According to vdW-DF3-opt2, D03-ordered AlFe3 has a volume of the unit cell of 184.5 Å³ and a number of formula units Z of 4.
At the r2SCAN+U level, TiNiTeO6 (P42nm, tetragonal) shows a volume of the unit cell of 193.5 Å³ and a number of atoms in the cell of 18.
At the r2SCAN+rVV10 level, RuSr2H6 (Fm-3m, cubic) shows a volume of the unit cell of 431.3 Å³ and a number of atoms in the cell of 36.
At the r2SCAN meta-GGA level, Cu4Ni20Ta4NaTe4 (P4/mmm, tetragonal) shows a volume of the unit cell of 488.7 Å³, a number of formula units Z of 1 and a volume per atom of 14.81 Å³.
At the DFT (PBEsol) level, ZnBaF4 (R-3m, rhombohedral) shows a volume of the unit cell (hexagonal axes) of 266.8 Å³ and a number of atoms in the cell of 18.
At the PET-MAD-S 1.6+D3(BJ) (machine-learned potential) level, Bi8Te9 (R-3m) shows a volume of the unit cell (hexagonal axes, 51 atoms) of 1778 Å³ and a volume per atom of 34.87 Å³.
At the DFT (PBE) level, Al2GaN3 (P3m1, trigonal) shows a volume of the unit cell (Z = 2) of 132.2 Å³ and a volume per atom of 11.02 Å³.
At the r2SCAN+D3(BJ) level, LaF2I (R-3m, rhombohedral) shows a volume of the unit cell (hexagonal axes) of 533.4 Å³, a number of atoms in the cell of 24 and a volume per atom of 22.23 Å³.
According to r2SCAN meta-GGA, V2Ag3LiK2O8 (P-4, tetragonal) has a volume of the unit cell (16 atoms) of 234.0 Å³.
According to SG4, Mg2Pt3Si (R-3m) has a volume of the unit cell (hexagonal axes) of 285.1 Å³, a number of formula units Z of 3 and a volume per atom of 15.84 Å³.
According to AM05, Zn3Be2S3Se2 (R3m, rhombohedral) has a volume of the unit cell (hexagonal axes, 30 atoms) of 551.7 Å³.
According to DFT (PBEsol), Ti3Cu4 (I4/mmm) has a volume of the unit cell (Z = 2) of 188.1 Å³.